## TiTa4Ir5 in P4/mmm
r²SCAN results
unscreened free-carrier plasma energy ħω_p: 6.39 eV
minimum principal-axis bare plasma energy ħω_p,min: 5.45 eV
lowest plasmon energy: 14.55 eV
percentage of solar radiation absorbed by an opaque slab: 41 %
light transmittance τv of a 10 nm layer: 18 %
spectral width of the indefinite-permittivity range: 0.00 eV

## Sn (elemental tin) in Pm-3m
r²SCAN results
unscreened free-carrier plasma energy ħω_p: 10.31 eV
lowest plasmon energy: 13.71 eV
Q_LSP (−ε′/ε″) at 633 nm: 4.7
percentage of solar radiation absorbed by an opaque slab: 7 %
light transmittance τv of a 10 nm layer: 20 %
average interband ε₂ between 800 and 2500 nm: 47

## MgIrAl2 in Cmcm
r²SCAN results
unscreened free-carrier plasma energy ħω_p: 5.58 eV
minimum principal-axis bare plasma energy ħω_p,min: 2.75 eV
lowest plasmon energy: 17.57 eV
Q_LSP (−ε′/ε″) at 633 nm: 0.62
percentage of solar radiation absorbed by an opaque slab: 35 %
light transmittance τv of a 10 nm layer: 34 %

## Mg2Pd3Au in Cmmm
r²SCAN results
unscreened free-carrier plasma energy ħω_p: 6.01 eV
minimum principal-axis bare plasma energy ħω_p,min: 5.33 eV
Q_LSP (−ε′/ε″) at 633 nm: 0.51
percentage of solar radiation absorbed by an opaque slab: 35 %
light transmittance τv of a 10 nm layer: 31 %
spectral width of the indefinite-permittivity range: 0.00 eV

## V2NiGa in Immm
r²SCAN results
unscreened free-carrier plasma energy ħω_p: 3.80 eV
minimum principal-axis bare plasma energy ħω_p,min: 2.53 eV
lowest plasmon energy: 17.23 eV
percentage of solar radiation absorbed by an opaque slab: 42 %
light transmittance τv of a 10 nm layer: 21 %
spectral width of the indefinite-permittivity range: 0.00 eV

## Hf4InGaC2 in P-6m2
r²SCAN results
unscreened free-carrier plasma energy ħω_p: 4.17 eV
minimum principal-axis bare plasma energy ħω_p,min: 1.76 eV
lowest plasmon energy: 15.88 eV
percentage of solar radiation absorbed by an opaque slab: 48 %
light transmittance τv of a 10 nm layer: 27 %
spectral width of the indefinite-permittivity range: 0.00 eV

## ZrPt5P in P4/mmm
r²SCAN results
unscreened free-carrier plasma energy ħω_p: 3.24 eV
minimum principal-axis bare plasma energy ħω_p,min: 2.92 eV
lowest plasmon energy: 21.85 eV
percentage of solar radiation absorbed by an opaque slab: 45 %
light transmittance τv of a 10 nm layer: 16 %
spectral width of the indefinite-permittivity range: 0.00 eV

## YRh4Bi in F-43m
r²SCAN results
unscreened free-carrier plasma energy ħω_p: 3.69 eV
lowest plasmon energy: 10.54 eV
Q_LSP (−ε′/ε″) at 633 nm: 0.53
percentage of solar radiation absorbed by an opaque slab: 33 %
light transmittance τv of a 10 nm layer: 20 %
average interband ε₂ between 800 and 2500 nm: 73

## Ni2Sn5 in C2/c
r²SCAN results
unscreened free-carrier plasma energy ħω_p: 4.77 eV
minimum principal-axis bare plasma energy ħω_p,min: 4.00 eV
lowest plasmon energy: 14.47 eV
Q_LSP (−ε′/ε″) at 633 nm: 0.39
percentage of solar radiation absorbed by an opaque slab: 30 %
light transmittance τv of a 10 nm layer: 13 %

## Ti2MoAu2 in Cmmm
r²SCAN results
unscreened free-carrier plasma energy ħω_p: 3.82 eV
minimum principal-axis bare plasma energy ħω_p,min: 3.35 eV
lowest plasmon energy: 11.34 eV
percentage of solar radiation absorbed by an opaque slab: 40 %
light transmittance τv of a 10 nm layer: 14 %
spectral width of the indefinite-permittivity range: 0.00 eV

## SbAs2P in R3m
r²SCAN+rVV10 results
unscreened free-carrier plasma energy ħω_p: 2.25 eV
lowest plasmon energy: 18.26 eV
percentage of solar radiation absorbed by an opaque slab: 41 %
light transmittance τv of a 10 nm layer: 14 %
spectral width of the indefinite-permittivity range: 0.00 eV
average interband ε₂ between 800 and 2500 nm: 38

## LaMg2Pd in Cmcm
r²SCAN results
unscreened free-carrier plasma energy ħω_p: 3.24 eV
minimum principal-axis bare plasma energy ħω_p,min: 2.17 eV
lowest plasmon energy: 10.89 eV
Q_LSP (−ε′/ε″) at 633 nm: 0.43
percentage of solar radiation absorbed by an opaque slab: 38 %
light transmittance τv of a 10 nm layer: 26 %